Calculated properties

formula	symmetry	functional	elastic constant (C11) [GPa]	elastic constant (C12) [GPa]	elastic constant (C13) [GPa]	elastic constant (C22) [GPa]	elastic constant (C23) [GPa]	elastic constant (C33) [GPa]
orthorhombic Ga₃Na₂Sb₃	Pnma, No. 62	r2SCAN+rVV10	49.3	17.5	17.9	87.9	29.2	85.9